PBE predicts that orthorhombic NbWMo2Ge8 (space group No. 47) has a cell volume (Z = 1) of 190.4 Å³.
PBEsol predicts that tetragonal LaMo2Si2C (space group No. 123) has a cell volume (6 atoms) of 95.96 Å³.
PBE predicts that monoclinic LaAsO3 (space group No. 11) has a cell volume of 145.9 Å³ and a number of formula units Z of 2.
r²SCAN+rVV10 gives hexagonal CsMn4As3 (space group No. 194) a cell volume (16 atoms) of 373.8 Å³.
PBE predicts that orthorhombic Ga2PAs (space group No. 31) has a cell volume of 180.7 Å³, a number of formula units Z of 2 and a volume per atom of 22.58 Å³.
PET-OMat-S+D3(BJ) (machine-learned potential) gives HLuO2 (space group Pa-3) a cell volume (Z = 4) of 158.5 Å³.
PET-OMat-S (machine-learned potential) predicts that rhombohedral CsLaS2 (space group No. 166) has a cell volume (hexagonal axes) of 397.0 Å³ and a number of formula units Z of 3.
PET-OMat-S (machine-learned potential) gives monoclinic Si2CSn (space group No. 10) a cell volume of 150.4 Å³ and a number of formula units Z of 2.
LDA gives BaSrPt (space group P4/nmm) a cell volume (6 atoms) of 190.2 Å³.
r²SCAN+rVV10 gives orthorhombic MgZnSb4 (space group No. 22) a cell volume of 692.4 Å³ and a number of formula units Z of 4.
PBE+D3(BJ) predicts that tetragonal HgZn2PAs (space group No. 99) has a cell volume of 104.2 Å³ and a number of atoms in the cell of 5.
r2SCAN gives triclinic Li2Mo3Se4 (space group No. 1) a cell volume (18 atoms) of 337.7 Å³.
r2SCAN predicts that rhombohedral BaSrPtGa (space group No. 160) has a cell volume (hexagonal axes) of 438.8 Å³, a number of formula units Z of 3 and a volume per atom of 36.56 Å³.
r²SCAN+rVV10 predicts that tetragonal Pb2GeI2Cl4 (space group No. 139) has a cell volume of 503.5 Å³, a number of atoms in the cell of 18 and a volume per atom of 27.97 Å³.
HISS predicts that monoclinic Ca2Sc3Se6 (space group No. 12) has a cell volume (Z = 2) of 534.3 Å³.
optB88-vdW gives rhombohedral BaCu2In (space group No. 166) a cell volume (hexagonal axes) of 301.2 Å³ and a number of atoms in the cell of 12.